Calculated properties

crystal & space group & system & theory & result \\
\hline
ScZrPd intermetallic & P4mm, #99 & - & r2SCAN meta-GGA & net spin moment 0.13 μ_B/atom \\
La2NiRuO6 & P21/c & - & r2SCAN+U & bulk modulus B$_0$ 167 GPa \\
V$_4$Rh$_5$Zn intermetallic & P4/mmm, #123 & - & r2SCAN meta-GGA & average Bader volume per V atom 9.7 Å³; average Bader volume per Rh atom 17.1 Å³; average Bader volume per Zn atom 11.1 Å³ \\
Li$_4$NCl & R$\bar{3}$m, #166 & p-type conduction & r2SCAN + spin-orbit coupling & maximum PF/τ at 300 K 17 ×10¹⁰ W/(m K² s); maximum PF/τ at 600 K 33 ×10¹⁰ W/(m K² s); maximum PF/τ at 900 K 47 ×10¹⁰ W/(m K² s) \\
rubidium sodium zinc phosphide (RbNaZn$_2$P$_2$) & P$\bar{3}$m1, #164 & V$_{Rb}$, under the most favorable growth conditions for the defect & r2SCAN with HSE06 band edges & defect formation energy at the valence band maximum (q = 0) 0.90 eV; defect formation energy at the valence band maximum (q = -1) 0.95 eV \\
BiCdS$_2$Br & C2/m, #12 & Fe$_{Cd}$, 2a position with (x, y, z) = (0, 0, 0) & DD-RSH-CAM & (4+/+) defect level above the top of the valence band 0.32 eV; (4+/+) defect level below the bottom of the conduction band 2.54 eV; (+/0) defect level above the top of the valence band 1.01 eV; (+/0) defect level below the bottom of the conduction band 1.85 eV \\
SrScPd2Al4 & Amm2 & - & r2SCAN meta-GGA & shortest Pd–Al distance 2.52 Å; shortest Sc–Pd distance 2.80 Å; shortest Sr–Pd distance 2.83 Å \\
FrRbAt2O6 & Pm & - & r2SCAN shifted to the HSE06 gap & E$_{onset}$ (direct absorption, α = 1/μm) 3.07 eV; computed energy difference ΔE (absorption onset minus band gap) 0.07 eV; E$_{onset}$ (direct absorption, α = 10/μm) 3.69 eV; α$_{dir}$(589 nm) 0.00 per μm; ideal solar cell efficiency η (thickness L = 0.5 μm, direct absorption) 3.9 % \\